Computed values

PBE run on ordered Na0.5Li0.5C (No. 44) finished: volume of the conventional unit cell (8 atoms) = 123.1 Å³
r2SCAN run on MgCa3O8 (No. 148) finished: unit-cell volume (hexagonal axes, Z = 3) = 437.9 Å³, volume per atom = 12.16 Å³
optB86b-vdW run on SnGe (No. 216) finished: volume of the conventional unit cell = 233.8 Å³, number of formula units Z = 4
SG4 run on Ru6Rh (No. 166) finished: unit cell volume (hexagonal axes) = 281.0 Å³, number of formula units Z = 3, volume per atom = 13.38 Å³
PET-MAD-S 1.6 (machine-learned potential) run on GaIn5P5As (No. 25) finished: volume of the unit cell = 302.1 Å³, number of formula units Z = 1, volume per atom = 25.17 Å³
r2SCAN+rVV10 run on Tl2BaCdBr2F4 (P4/nmm) finished: volume of the unit cell (Z = 2) = 439.8 Å³, volume per atom = 21.99 Å³
r2SCAN run on ScFe (Fd-3m) finished: cell volume V (Z = 48) = 1672 Å³
r2SCAN run on Sr3CaB8O16 (P-1) finished: cell volume V = 623.8 Å³, number of formula units Z = 2, volume per atom = 11.14 Å³
r2SCAN run on Bi2OSe2 (No. 72) finished: conventional cell volume = 484.4 Å³, number of atoms in the cell = 20
LAK run on Ta2TiSi2 (No. 127) finished: cell volume = 157.1 Å³, number of formula units Z = 2, volume per atom = 15.71 Å³
r2SCAN run on InZnNiSc (No. 216) finished: volume of the unit cell = 259.2 Å³, number of atoms in the cell = 16
PET-MAD-S 1.6 (machine-learned potential) run on Mo2W2Nb (No. 8) finished: unit cell volume = 162.3 Å³, number of atoms in the cell = 10, volume per atom = 16.23 Å³
CHGNet 0.3.0 (machine-learned potential) run on CrB-type YSi (Cmcm) finished: unit cell volume = 173.8 Å³, number of formula units Z = 4
r2SCAN run on AuCsSi (No. 71) finished: volume of the unit cell = 425.5 Å³, number of atoms in the cell = 12
PBE run on CuCr2Se4 (Fd-3m) finished: unit cell volume = 1127 Å³, number of formula units Z = 8
r2SCAN run on ordered PbZr0.75Ti0.25O3 (No. 107) finished: cell volume V (40 atoms) = 568.4 Å³, volume per atom = 14.21 Å³
r2SCAN run on ScKBr4 (No. 13) finished: unit cell volume (12 atoms) = 418.9 Å³
r2SCAN run on Zr2B (No. 136) finished: cell volume V = 113.8 Å³, number of formula units Z = 2
r2SCAN run on La2AgSbO6 (P21/c) finished: unit cell volume = 288.8 Å³, number of formula units Z = 2
r2SCAN run on CuSr2F8 (No. 12) finished: cell volume (Z = 4) = 558.4 Å³
PBEsol run on TlScF6 (R-3) (remark: doubtful: two programs disagree under PBEsol) finished: volume of the conventional unit cell (hexagonal axes) = 391.2 Å³, number of formula units Z = 3
r2SCAN+U+rVV10 run on WV2O7 (No. 8) finished: unit cell volume (60 atoms) = 736.8 Å³, volume per atom = 12.28 Å³
r2SCAN+rVV10 run on K2SiS3 (No. 12) finished: volume of the unit cell (24 atoms) = 636.0 Å³
PBEsol run on Ga3As2Sb (I-4m2) finished: cell volume V = 295.3 Å³, number of formula units Z = 2